Computed values

With r2SCAN, we obtain for NbW<sub>7</sub> in P4/mmm a bulk elastic modulus of 300 GPa.

With r2SCAN, we obtain for CaYPS in R3m a bulk elastic modulus of 70 GPa.

Calculations on VPd<sub>2</sub>Ag in P4/mmm with r2SCAN yield a bulk elastic modulus of 145 GPa.

Calculations on La<sub>2</sub>Pt<sub>6</sub>Sn in C2/m with r2SCAN yield a bulk elastic modulus of 149 GPa.

Calculations on Ho3VO6 in R-3 with r2SCAN+U yield a bulk elastic modulus of 167 GPa.

With r2SCAN, we obtain for La<sub>3</sub>Pd<sub>2</sub>Zn<sub>4</sub> in C2/m a bulk elastic modulus of 66 GPa.

With PET-OMAD-S (machine-learned potential), we obtain for KNa<sub>2</sub>Ag<sub>3</sub>SbP in R3m a bulk elastic modulus of 29 GPa.

With r2SCAN, we obtain for Mn4As3 in C2/m a bulk elastic modulus of 66 GPa.